First-principles data

RbBiO<sub>2</sub> [C2/c, no. 15] | hybrid DFT (HSE06) | conventional cell volume: 353.1 Å³ | number of formula units Z: 4 | volume per atom: 22.07 Å³
Cd<sub>4</sub>Cl<sub>3</sub>FAt<sub>4</sub> [I-42m, no. 121] | rVV10 | conventional cell volume (Z = 2): 707.8 Å³
YFeSi [P4/nmm] | r2SCAN+rVV10 | conventional cell volume: 109.3 Å³ | number of formula units Z: 2
TiP2S6 [Fdd2] | DFT (PBEsol) | conventional cell volume (Z = 8): 1853 Å³
NaCl-type ytterbium monoselenide | PBE+SOC | conventional cell volume (Z = 4): 197.6 Å³
RbClF [I4/mmm, no. 139] | DFT (r2SCAN) | conventional cell volume (12 atoms): 295.8 Å³ | volume per atom: 24.65 Å³
MnCl<sub>3</sub> (manganese(III) chloride) [R-3c, no. 167] | r2SCAN+U | conventional cell volume (hexagonal axes): 534.2 Å³ | number of atoms in the cell: 24
Zr<sub>2</sub>GaN [Cm, no. 8] | GAM | conventional cell volume (8 atoms): 130.9 Å³
Zn4S3Te [Cm] | Stillinger-Weber (force field) | conventional cell volume: 355.2 Å³ | number of formula units Z: 2
vacancy-ordered double perovskite Rb2TiCl6 [Fm-3m] | DFT (PBEsol) | conventional cell volume (Z = 4): 961.1 Å³
ThCr2Si2-type SrPd<sub>2</sub>Sb<sub>2</sub> | DFT (r2SCAN) | conventional cell volume: 237.9 Å³ | number of formula units Z: 2
Cd<sub>5</sub>Zn<sub>3</sub>SSe<sub>7</sub> [R3m, no. 160] | vdW-DF-cx | conventional cell volume (hexagonal axes, 48 atoms): 1271 Å³